Computed values

formula	symmetry	method	remark	total magnetic moment [μB per formula unit]
EuInN	No. 129	r²SCAN	-	6.7
Nb4V2Si3C3	C2/c	r²SCAN	-	0.00
Sr2PH	R-3m	r²SCAN	-	0.00
AuAlSiTe4	C2	r2SCAN+rVV10	-	0.00
Sr2Ge2F	No. 12	r²SCAN	-	0.00
Hf2Ti3Co8In3	No. 221	r²SCAN	-	0.00
Cu3PdNbS4	No. 111	GGA-PBE	-	0.00
Sr3IrCl3	Pm-3m	r²SCAN	-	0.00
K2LiMnF6	No. 225	r2SCAN+rVV10	another spin order may be lower	4.0
Ni4Mo3WO16	No. 5	HSE	another spin order may be lower	8.00
Na3(N3)2F	P-3m1	HSE	-	0.00
TbPO4	No. 63	r²SCAN	4f moments left out	0.00